Computed values

When Zr2Mo2C3 (space group C2/m) is calculated with r2SCAN, the r2SCAN resistivity of a square wire of width 8 nm at room temperature, including any spin-orbit correction is 49.2 μΩ·cm, the r2SCAN Drude scattering time τ of electrons at room temperature, including any SOC correction is 9.6 fs, the Ziman resistivity ρe-ph at T = 77 K (r²SCAN plus SOC correction, if any) is 3.26 μΩ·cm, the unscreened free-carrier plasma energy (r2SCAN meta-GGA, any SOC correction included) is 4.01 eV, the r2SCAN phonon-limited temperature coefficient of resistivity α at room temperature with any correction for spin-orbit coupling is 0.432 % per K and the resistivity anisotropy ρ_max/ρ_min (r2SCAN, with any spin-orbit correction) is 1.52.

When V4AlSiC2 (space group P-6m2) is calculated with r2SCAN, the r2SCAN resistivity of a square wire of width 8 nm at room temperature, including any spin-orbit correction is 22.4 μΩ·cm, the r2SCAN Drude scattering time τ of electrons at room temperature, including any SOC correction is 17.0 fs, the Ziman resistivity ρe-ph at T = 77 K (r²SCAN plus SOC correction, if any) is 1.42 μΩ·cm, the unscreened free-carrier plasma energy (r2SCAN meta-GGA, any SOC correction included) is 3.86 eV, the r2SCAN phonon-limited temperature coefficient of resistivity α at room temperature with any correction for spin-orbit coupling is 0.453 % per K and the ratio of the largest to the smallest principal resistivity is 8.86.